Calculated properties

compound  space group  functional  result
hexagonal SiN₂O₇  P6₃/m, #176  DFT (PBEsol)  unit cell volume 194.6 Å³; number of atoms in the cell 20; volume per atom 9.731 Å³
hexagonal Zn₄Sc₃Si₂  P6̄2m, #189  r2SCAN meta-GGA  unit cell volume (9 atoms) 147.7 Å³
tetragonal Sr₂Sb  I4/mmm, #139  r2SCAN meta-GGA  unit cell volume 453.1 Å³; number of formula units Z 4
monoclinic VHg₃S₂F₆  C2/m, #12  r2SCAN+U+rVV10  unit cell volume 410.4 Å³; number of atoms in the cell 24
Cu3PSe3S  Cm  HSE06 hybrid DFT  unit cell volume 319.4 Å³; number of formula units Z 2; volume per atom 19.96 Å³
orthorhombic Sc₃BN₄  Imm2, #44  PET-OMat-S (machine-learned potential)  unit cell volume (16 atoms) 200.1 Å³
tetragonal GaInMgTe₄  I4̄, #82  r2SCAN+rVV10  unit cell volume (14 atoms) 466.5 Å³
orthorhombic W₂VB₄  Immm, #71  r2SCAN meta-GGA  unit cell volume 130.1 Å³; number of atoms in the cell 14
monoclinic SnAs₂Te₄  C2/m, #12  rev-vdW-DF2  unit cell volume 408.2 Å³; number of formula units Z 2
alpha-Ti  P63/mmc  DFT (PBEsol)  unit cell volume 33.38 Å³; number of atoms in the cell 2; volume per atom 16.69 Å³
orthorhombic MgSiO₃  Pbcn, #60  rigid-ion Morse (force field)  unit cell volume (Z = 8) 441.3 Å³
trigonal Cd₂BaP₂  P3̄m1, #164  r2SCAN meta-GGA  unit cell volume (5 atoms) 128.7 Å³
K2P  R-3m  r2SCAN meta-GGA  unit cell volume (hexagonal axes, 18 atoms) 558.2 Å³
orthorhombic Al₂B₃As₃Sb₂  Imm2, #44  DFT (PBEsol)  unit cell volume 374.6 Å³; number of formula units Z 2
monoclinic TaCsBr₂Cl₄  C2/c, #15  r2SCAN+rVV10  unit cell volume 956.2 Å³; number of formula units Z 4
triclinic In₂Ag₂Au₃  P1̄, #2  r2SCAN meta-GGA  unit cell volume (7 atoms) 130.8 Å³
Na3LiF4  Pm-3m  PET-OMAD-S (machine-learned potential)  unit cell volume 93.15 Å³; number of formula units Z 1
trigonal NbW₃Se₅Te₃  P3m1, #156  DFT-LDA  unit cell volume 260.0 Å³; number of formula units Z 1
orthorhombic ZnBaO₂  Cmcm, #63  HSE06 hybrid DFT  unit cell volume (16 atoms) 249.0 Å³; volume per atom 15.56 Å³
Hg5S2SeTe2  C2/m  HSE06 hybrid DFT  unit cell volume 495.3 Å³; number of atoms in the cell 20; volume per atom 24.77 Å³
cubic Co₇Mn  Fm3̄m, #225  r2SCAN meta-GGA  unit cell volume (32 atoms) 357.7 Å³; volume per atom 11.18 Å³
trigonal In₂PSb  P3m1, #156  DFT (PBEsol)  unit cell volume (4 atoms) 118.3 Å³
Na2CdSbH  P4/mmm  vdW-DF2  unit cell volume (Z = 1) 110.8 Å³; volume per atom 22.16 Å³
monoclinic Pt₃CoSi₄  Pm, #6  AM05  unit cell volume 111.5 Å³; number of atoms in the cell 8
trigonal GaAgS₂  P3m1, #156  DFT (PBEsol)  unit cell volume (4 atoms) 73.36 Å³
tetragonal Ag₅FCl₄  I4/mmm, #139  SevenNet-l3i5+D3(BJ) (machine-learned potential)  unit cell volume 428.0 Å³; number of atoms in the cell 20
fluorite-type MgF₂  Fm3̄m, #225  r2SCAN meta-GGA  unit cell volume (Z = 4) 119.3 Å³
tetragonal Zn₃SrSi  I4mm, #107  r2SCAN meta-GGA  unit cell volume 192.5 Å³; number of atoms in the cell 10
NbWMo2  P4/mmm  HSE06 hybrid DFT  unit cell volume (4 atoms) 63.97 Å³
alpha-GaLiO₂  -  HSE06 hybrid DFT  unit cell volume (hexagonal axes, 12 atoms) 105.5 Å³
cubic BAs  F-43m  DFT-LDA  unit cell volume 106.4 Å³; number of formula units Z 4
CeAuSb2  P4/nmm  DFT (PBEsol)  unit cell volume (Z = 2) 190.5 Å³; volume per atom 23.82 Å³